At the HSE06 level, Al5As2Sb3 [Cm, monoclinic] shows a volume of the unit cell of 532.4 Å³ and a number of formula units Z of 2.
At the r²SCAN+rVV10 level, TaS [P63/mmc, hexagonal] shows a volume of the unit cell (4 atoms) of 60.72 Å³.
According to PET-OMat-S (machine-learned potential), HgCs2S2 [I4/mmm, tetragonal] has a volume of the unit cell of 448.9 Å³ and a number of formula units Z of 2.
At the r²SCAN+rVV10 level, Cd2SPo [I-42d] shows a volume of the unit cell (Z = 4) of 492.5 Å³.
According to r²SCAN+D3(BJ), UNI [P4/nmm, tetragonal] has a volume of the unit cell (6 atoms) of 144.4 Å³ and a volume per atom of 24.07 Å³.
At the r²SCAN level, AgVS2 [P63/mmc] shows a volume of the unit cell (Z = 2) of 140.2 Å³.
According to rev-vdW-DF2, CrTeO6 [Pmn21] has a volume of the unit cell (Z = 2) of 182.2 Å³ and a volume per atom of 11.39 Å³.
According to rigid-ion Morse (force field), Zn3MgO4 [Cm, monoclinic] has a volume of the unit cell of 375.6 Å³, a number of atoms in the cell of 32 and a volume per atom of 11.74 Å³.
According to PBEsol, HfZrNb2Sn2 [Fmm2] has a volume of the unit cell of 492.0 Å³ and a number of atoms in the cell of 24.
According to Stillinger-Weber (force field), ZnHg3STe3 [R3m, rhombohedral] has a volume of the unit cell (hexagonal axes) of 719.2 Å³ and a number of atoms in the cell of 24.
According to r²SCAN, BaMgSn2Se6 [P21/c] has a volume of the unit cell (Z = 8) of 2193 Å³ and a volume per atom of 27.41 Å³.
According to r²SCAN, AlMo3Nb3Hf [R3, rhombohedral] has a volume of the unit cell (hexagonal axes, 24 atoms) of 411.0 Å³.
At the PBEsol level, NaLaPbSeTe2 [Cmcm, orthorhombic] shows a volume of the unit cell of 723.7 Å³ and a number of atoms in the cell of 24.
According to r²SCAN, C54 TiSi2 [Fddd, orthorhombic] has a volume of the unit cell (Z = 8) of 336.4 Å³.
At the r²SCAN level, TiHfSrBaO6 [F-43m, cubic] shows a volume of the unit cell of 530.4 Å³ and a number of formula units Z of 4.
At the r²SCAN level, V4W2C3As3 [C2/c] shows a volume of the unit cell of 592.8 Å³, a number of atoms in the cell of 48 and a volume per atom of 12.35 Å³.
At the PET-OMAD-S (machine-learned potential) level, IrZrSi [P21/m, monoclinic] shows a volume of the unit cell (18 atoms) of 283.7 Å³.
At the r²SCAN0+SOC level, BiVBaO6 [P312, trigonal] shows a volume of the unit cell of 137.6 Å³ and a number of formula units Z of 1.
According to r²SCAN, Zn5Ni5Sr2 [Pmmm, orthorhombic] has a volume of the unit cell (Z = 1) of 189.1 Å³.
At the PET-OMat-S (machine-learned potential) level, Ga2Sc8AlYN12 [C2/m, monoclinic] shows a volume of the unit cell (48 atoms) of 543.6 Å³.
According to Stillinger-Weber (force field), ZnS [P3m1, trigonal] has a volume of the unit cell of 632.0 Å³ and a number of atoms in the cell of 32.
At the optB88-vdW level, Ge-III shows a volume of the unit cell of 264.5 Å³ and a number of atoms in the cell of 12.
According to PBEsol, In2Ti6O [P-3m1, trigonal] has a volume of the unit cell of 141.4 Å³ and a number of atoms in the cell of 9.
According to rVV10, TeOSe [P21/m, monoclinic] has a volume of the unit cell (6 atoms) of 127.4 Å³.
According to r²SCAN+U, ZnW2O6 [Pmn21] has a volume of the unit cell (Z = 2) of 208.8 Å³ and a volume per atom of 11.60 Å³.
According to r²SCAN, CoOsAl2 [Fm-3m] has a volume of the unit cell (16 atoms) of 200.3 Å³ and a volume per atom of 12.52 Å³.
At the HISS+SOC level, SnIrHf [F-43m, cubic] shows a volume of the unit cell of 250.4 Å³ and a number of atoms in the cell of 12.
According to EAM (force field), PdCoFe10 [C2/m, monoclinic] has a volume of the unit cell (24 atoms) of 284.6 Å³.
At the LDA level, Pb3Mg4S6Se [R3m, rhombohedral] shows a volume of the unit cell (hexagonal axes, 42 atoms) of 1137 Å³.
According to EAM (force field), AlTi [R-3m, rhombohedral] has a volume of the unit cell (hexagonal axes, 6 atoms) of 99.21 Å³.
At the OFR2 level, CsBrCl6 [C2/m, monoclinic] shows a volume of the unit cell (16 atoms) of 511.3 Å³.
According to r²SCAN+rVV10, SmCs3Sb2 [Ibam, orthorhombic] has a volume of the unit cell (24 atoms) of 1210 Å³.